Simulation summary

DFT (r2SCAN) predicts that the Ni-Hg compound NiHg [Pm3̄m] has a formation energy of 0.23 eV per atom. DFT (r2SCAN) predicts that the Ho-Al compound HoAl [Pbcm] has a resistivity times mean free path along worst axis of 46.9 ×10⁻¹⁶ Ω m².